When Y16Ru5In14 (space group #10) is calculated with r²SCAN, the magnetic moment per atom is 0.0 μB/atom. When Fe3Al2Si4 (space group #63) is calculated with r²SCAN + spin-orbit coupling (remark: The undoped crystal's own electrons and holes change the coefficient by 10 μV/K or more up to 10²¹ per cm³ at 300 K, up to 10²¹ at 600 K and up to 10²¹ at 900 K, and the second set's often at heavier doping and lower temperature too. Those values hang on the overlap, and on giving electrons and holes the same relaxation time), the Seebeck coefficient α at 300 K without doping is 0 uV/K, the Seebeck coefficient α at 600 K without doping is 2 uV/K and the Seebeck coefficient α at 900 K without doping is 5 uV/K.